Calculated properties

cubic ThO₂ by PBEsol → unit-cell volume (12 atoms) 171.6 Å³
In₃GaP₄ (P4̄3m, no. 215) by PBE+D3(BJ) → cell volume 193.3 Å³, number of formula units Z 1, volume per atom 24.16 Å³
CaY₂Ag₂O₅ (Pmmn, no. 59) by r2SCAN → unit cell volume 293.4 Å³, number of formula units Z 2
Na₃LuI₆ (R3, no. 146) by r2SCAN → conventional cell volume (hexagonal axes) 1152 Å³, number of atoms in the cell 30
Cs₄ClBr₃ (Cmmm, no. 65) by PET-MAD-S 1.6 (machine-learned potential) → volume of the conventional unit cell 625.5 Å³, number of formula units Z 2, volume per atom 39.09 Å³
Mn₅Ni (P6̄2m, no. 189) by r2SCAN+rVV10 → conventional cell volume (6 atoms) 61.56 Å³, volume per atom 10.26 Å³
(C₁₀H₁₀N₂)(C₄O₄) (P1̄, no. 2) by r2SCAN+rVV10 → conventional cell volume (Z = 1) 273.0 Å³
BaSnS₃ (Pnma, no. 62) by r2SCAN+rVV10 → volume of the unit cell 489.2 Å³, number of formula units Z 4
Pd₂AuAl (P4/mmm, no. 123) by PBEsol → unit cell volume (4 atoms) 59.27 Å³
CdHg3Te4 (Amm2) by PET-MAD-S 1.6 (machine-learned potential) → unit cell volume (16 atoms) 600.6 Å³
PtSn₄ (Ccce, no. 68) by LDA → cell volume V (Z = 4) 458.6 Å³
TiTaFeNi (F-43m) by r2SCAN+rVV10 (remark: doubtful) → volume of the unit cell (Z = 4) 220.5 Å³, volume per atom 13.78 Å³